DFT results

r²SCAN gives triclinic Fe13Si2 in No. 2 a total spin moment per formula unit of 32.49 μB. PBEsol gives tetragonal La2CoHfO6 in No. 123 a total spin moment per formula unit of 0.44 μB. r²SCAN predicts that CaAuIn in P-62m has a total spin moment per formula unit of 0.00 μB. r2SCAN+rVV10 predicts that orthorhombic Rb2SnBr4 in No. 64 has a total spin moment per formula unit of 0.00 μB. r²SCAN gives tetragonal Sr3Mo2O5I2 in No. 139 a total spin moment per formula unit of 0.00 μB. HSE06 predicts that monoclinic Sn2Cr3Se8 in No. 12 (remark: other calculations of this phase find no net moment) has a total spin moment per formula unit of 8.69 μB. r²SCAN predicts that monoclinic Co4TiGeO8 in No. 8 (remark: another spin order may be lower) has a total spin moment per formula unit of 12.00 μB. r²SCAN predicts that LiZnVO4 in Cmcm has a total spin moment per formula unit of 0.00 μB.